Calculated properties

With r2SCAN, we obtain for Fe₂Co in Cmcm a volume of the conventional unit cell (12 atoms) of 137.9 Å³.
With r2SCAN, we obtain for Nb₆Cr in C2/m a volume of the conventional unit cell (Z = 2) of 239.4 Å³.
With PET-OMat-S+D3(BJ) (machine-learned potential), we obtain for ordered HfPtS₁.₅Se₂.₅ in Cm a volume of the conventional unit cell of 513.1 Å³, a number of atoms in the cell of 24 and a volume per atom of 21.38 Å³.
With PBEsol, we obtain for HfZr2N3 in Cmcm a volume of the conventional unit cell of 279.6 Å³ and a number of atoms in the cell of 24.
With PBEsol, we obtain for Cu2ZnSiO4 in C2/m a volume of the conventional unit cell of 165.2 Å³, a number of formula units Z of 2 and a volume per atom of 10.33 Å³.
With PBEsol, we obtain for Ru₄GeSi₃ in Pm a volume of the conventional unit cell of 109.0 Å³, a number of formula units Z of 1 and a volume per atom of 13.63 Å³.
Calculations on Cs3KPd2C4 in Cm with r2SCAN yield a volume of the conventional unit cell of 563.6 Å³, a number of formula units Z of 2 and a volume per atom of 28.18 Å³.
Calculations on WO₃ in Pna2₁ with r2SCAN+D4 yield a volume of the conventional unit cell (Z = 4) of 210.7 Å³.
With r2SCAN+rVV10, we obtain for C₈H₈Cl₂N₂ in P2₁/c a volume of the conventional unit cell of 875.2 Å³ and a number of formula units Z of 4.
Calculations on LaBr₂I in Cmcm with LDA (remark: doubtful: it relaxed to a cell whose proportions differ from the given one's by over 8%) yield a volume of the conventional unit cell of 475.1 Å³ and a number of formula units Z of 4.
With r2SCAN, we obtain for Cs3BiTe3 in R3m a volume of the conventional unit cell (hexagonal axes) of 1045 Å³ and a number of atoms in the cell of 21.
Calculations on Sr₂CuPdAl₆ in Amm2 with PET-MAD-S 1.6 (machine-learned potential) yield a volume of the conventional unit cell (Z = 2) of 412.8 Å³.